When ordered Sr0.5Ca0.5SnO3 [I-42m, no. 121] is calculated with DFT (PBEsol), the cell volume V (20 atoms) is 258.1 Å³.
When Zr2SnO5 [P21/c, no. 14] is calculated with r2SCAN meta-GGA, the unit cell volume (Z = 8) is 853.8 Å³.
We ran r2SCAN+rVV10 on BaGeSe2 [Cc, no. 9] and found that its cell volume V is 472.0 Å³ and its number of atoms in the cell is 16.
When PdAuAgIn [I-4m2, no. 119] is calculated with optPBE-vdW, the cell volume is 145.3 Å³, the number of formula units Z is 2 and the volume per atom is 18.16 Å³.